Calculated properties

Calculations on CrPdP in P-62m with DFT (r2SCAN) yield a net moment per formula unit of 3.18 μB. Calculations on the nickel iridium antimonide NiIrSb2 in P-3m1, #164 with DFT (r2SCAN) yield a net moment per formula unit of 0.00 μB. Calculations on CoSn intermetallic in Pm-3m, #221 with DFT (r2SCAN) (remark: another spin order may be lower) yield a net moment per formula unit of 0.99 μB. With DFT (r2SCAN), we obtain for Ni8InSn2 in Immm a net moment per formula unit of 0.42 μB. With hybrid DFT (HSE06), we obtain for the beryllium fluoride BeF2 in I-42d, #122 a net moment per formula unit of 0.00 μB. With DFT-PBE, we obtain for the silver lanthanum oxide AgLaO3 in Pbcm, #57 a net moment per formula unit of 0.00 μB. With DFT-PBEsol, we obtain for Mn2Rh3P in P-3m1 (remark: another spin order may be lower) a net moment per formula unit of 9.29 μB. With DFT (r2SCAN), we obtain for HgAl2Sb2O7 in R32 a net moment per formula unit of 0.00 μB. Calculations on ZnSnO2F2 in Pmmm, #47 with DFT (r2SCAN) yield a net moment per formula unit of 0.00 μB. With DFT (r2SCAN), we obtain for the magnesium niobium iron antimonide MgNb4Fe5Sb5 in I-4, #82 (remark: the magnetic order is undecided) a net moment per formula unit of 3.0 μB. With r²SCAN+rVV10, we obtain for SrVHO2 in P4/mmm, #123 a net moment per formula unit of 0.00 μB. Calculations on Li6Pd2Si in R-3m with DFT (r2SCAN) yield a net moment per formula unit of 0.00 μB. Calculations on LiAlP2S6 in R3, #146 with r²SCAN+rVV10 yield a net moment per formula unit of 0.00 μB. Calculations on thiospinel Ni2CoS4 in Fd-3m, #227 with DFT (r2SCAN) yield a net moment per formula unit of 0.73 μB. With r²SCAN+rVV10, we obtain for Mg4HfTe6 in P-31m a net moment per formula unit of 0.00 μB. With DFT (r2SCAN), we obtain for the scandium zirconium phosphide Sc2ZrP in Cmcm, #63 a net moment per formula unit of 0.00 μB. With DFT-PBE, we obtain for the niobium vanadium antimonide NbV6Sb in Pmm2, #25 a net moment per formula unit of 0.00 μB. With DFT (r2SCAN), we obtain for Cu2SiO3 in P212121 a net moment per formula unit of 0.00 μB. Calculations on YRuO3 in Pnma with hybrid DFT (HSE06) (remark: other calculations of this phase find no net moment) yield a net moment per formula unit of 1.0 μB. With DFT (r2SCAN), we obtain for Y2SiO5 in Pnma, #62 a net moment per formula unit of 0.00 μB. Calculations on shirokshinite (KNaMg2Si4O10F2) with DFT (r2SCAN) yield a net moment per formula unit of 0.00 μB. With r²SCAN+U, we obtain for MgFeTi(PO4)3 in R3c, #161 a net moment per formula unit of 0.00 μB. With DFT (r2SCAN), we obtain for the sodium calcium oxide Na2CaO2 in Cc, #9 a net moment per formula unit of 0.00 μB. With r²SCAN+U, we obtain for the niobium vanadium oxide Nb3V5O20 in P1, #1 a net moment per formula unit of 0.00 μB.